ThGeS in I4/mmm / HSE06+SOC / undoped Seebeck coefficient at 300 K: 34 μV/K / undoped Seebeck coefficient at 600 K: 55 μV/K / undoped Seebeck coefficient at 900 K: 57 μV/K
BaLaCuSeS2 in Cmcm / r2SCAN+SOC / S_a (undoped, 900 K): -550 μV/K / thermopower S (undoped, b direction, 900 K): -712 μV/K / undoped thermopower at 900 K with ∇T along c: -553 μV/K